Calculated properties

| Crystal | Method | Result |
|---|---|---|
| MnTe (10-12) covered by Sn (110) | r²SCAN+rVV10 | shortest distance across 2.93 Å; interface dipole 0.23 eV |
| KZnF3 (100) covered by TaN (11-20) (P-62m) | r²SCAN+rVV10 | shortest distance across 2.01 Å |
| Ba3As2O8 (01-12) covered by Fe (110) | r²SCAN+rVV10 | shortest distance across 2.03 Å; interface dipole 2.41 eV |
| GaPO4 (0001) covered by Pt (111) | r²SCAN+rVV10 | shortest distance across 2.09 Å; interface dipole -1.08 eV |
| MgSb2O6 (101) covered by Zr9S2 (101) | r²SCAN+rVV10 | shortest distance across 1.98 Å; interface dipole -1.45 eV |
| C2/c SrAl4O7(001) on I-4 BPO4(100) | r²SCAN+rVV10 | shortest distance across 1.41 Å; interface dipole -2.20 eV |
| SmSI (0001) covered by hexagonal Co (0001) | r²SCAN+rVV10 | shortest distance across 2.60 Å; interface dipole 1.13 eV |
| Cu3NbS4 (110) covered by ZnSe (110) | r²SCAN+rVV10 | shortest distance across 2.31 Å |
| P-6m2 WC(10-10) on P4/nmm SmSF(001) | r²SCAN+rVV10 | shortest distance across 1.83 Å; interface dipole 0.46 eV |
| AgInTe2 (001) covered by AgI (100), lattice match 2 | r²SCAN+rVV10 | shortest distance across 2.71 Å |
| Sm2O2S (0001) covered by Ag (111) | r²SCAN+rVV10 | shortest distance across 2.49 Å; interface dipole 0.999 eV |
| Ca4Sb2O (001) covered by tetragonal MoO2 (001) | r²SCAN+rVV10 | shortest distance across 2.31 Å; interface dipole 0.16 eV |
| Pm-3n Nb3Ge(110) on P-3m1 Ba3MgNb2O9(11-20) | r²SCAN+rVV10 | shortest distance across 2.07 Å; interface dipole 0.73 eV |
| C2/m CuAl(11-2) on I-42d CuAlSe2(101) | r²SCAN+rVV10 | shortest distance across 2.40 Å; interface dipole -0.0764 eV |
| Li2Se (110) covered by Ta2Se3 (10-1) | r²SCAN+rVV10 | shortest distance across 2.78 Å; interface dipole 0.182 eV |
| I-42d SiO2(001) on I-42d ZnGeAs2(100) | r²SCAN+rVV10 | shortest distance across 1.79 Å |
| CdAs2 (110) covered by Mo (110) | r²SCAN+rVV10 | shortest distance across 2.48 Å; interface dipole 0.830 eV |
| Ar (110) covered by CuAl (001) | r²SCAN+rVV10 | shortest distance across 3.49 Å; interface dipole 0.279 eV |
| Pm-3m HoRh(111) on R-3m GeSb2Te4(0001) | r²SCAN+rVV10 | shortest distance across 2.60 Å; interface dipole -1.62 eV |
| hexagonal CdSe (0001)A covered by Zr (0001) | r²SCAN+rVV10 | shortest distance across 2.66 Å; interface dipole 0.41 eV |
| tetragonal ZrO2 (001) covered by Mo3Te4 (10-11) | r²SCAN+rVV10 | shortest distance across 2.25 Å; interface dipole -0.233 eV |
| Cmcm BaPd(010) on I-42d CuAlS2(101) | r²SCAN+rVV10 | shortest distance across 2.41 Å; interface dipole -1.63 eV |
| hexagonal BN (0001) covered by CoAl (111) | r²SCAN+rVV10 | shortest distance across 2.13 Å; interface dipole 0.56 eV |
| CdF2 (111) covered by TbMg (100), lattice match 3 | r²SCAN+rVV10 | shortest distance across 2.12 Å; interface dipole -1.47 eV |